Calculated properties

Calculations on aluminum at the zinc position in ordered Mg₀.₅Zn₀.₅Se (Pmc2₁) (under the most favorable growth conditions for the defect) with r2SCAN+rVV10 with HSE06 band edges yield a defect formation energy with EF halfway between the VBM and CBM of -0.36 eV.
Calculations on oxygen at the arsenic position in ordered InAs₀.₇₅P₀.₂₅ (P4̄3m) (under the most favorable growth conditions for the defect) with r2SCAN+rVV10 with HSE06 band edges yield a defect formation energy with EF halfway between the VBM and CBM of 1.48 eV.
Calculations on La vacancy in La2Ag2O2TeSe (P4mm) (site 1a at 0 0 0.36, in the growth that favours it most) with r2SCAN with HSE06 band edges yield a defect formation energy with EF halfway between the VBM and CBM of 0.83 eV.
With r2SCAN+rVV10 with HSE06 band edges, we obtain for a potassium vacancy in KF·2H₂O (Pmc2₁) (under the most favorable growth conditions for the defect) (remark: further charges may be stable) a defect formation energy with EF halfway between the VBM and CBM of 1.30 eV.
With r2SCAN with HSE06 band edges, we obtain for As on Te's site in Nb3Sb2Te5 (I-43m) (site 8c at 0.34 0.34 0.34, in the growth that favours it most) a defect formation energy with EF halfway between the VBM and CBM of 0.62 eV.
With r2SCAN with HSE06 band edges, we obtain for Al on Li's site in Li5AlO4 (Pbca) (site 8c at 0.1 0.14 0.13, in the growth that favours it most) (remark: further charges may be stable) a defect formation energy with EF halfway between the VBM and CBM of -0.01 eV.
With r2SCAN with HSE06 band edges, we obtain for the lithium interstitial in o-P₂O₅ (under the most favorable growth conditions for the defect) (remark: further charges may be stable) a defect formation energy with EF halfway between the VBM and CBM of 0.75 eV.
With r2SCAN with HSE06 band edges, we obtain for magnesium at the lanthanum position in CuLaOS (P4/nmm) (under the most favorable growth conditions for the defect) a defect formation energy with EF halfway between the VBM and CBM of 0.26 eV.
Calculations on the hydrogen interstitial in Mg₃BN₃ (P4/mmm) (under the most favorable growth conditions for the defect) with r2SCAN with HSE06 band edges (remark: further charges may be stable) yield a defect formation energy with EF halfway between the VBM and CBM of 0.41 eV.
With r2SCAN+rVV10 with HSE06 band edges, we obtain for a magnesium vacancy in Cd₂HgMgS₄ (I4̄2m) (under the most favorable growth conditions for the defect) (remark: further charges may be stable) a defect formation energy with EF halfway between the VBM and CBM of 1.90 eV.
With r2SCAN+rVV10 with HSE06 band edges, we obtain for nitrogen at the sulfur position in TiHf₂S₆ (C2/m) (4i site, fractional coordinates 0.03, 0, 0.29, growth regime where this defect forms most readily) a defect formation energy with EF halfway between the VBM and CBM of 1.15 eV.
With r2SCAN with HSE06 band edges, we obtain for interstitial H in K5Na3Mo4O16 (P1) (in the growth that favours it most) a defect formation energy with EF halfway between the VBM and CBM of 0.62 eV.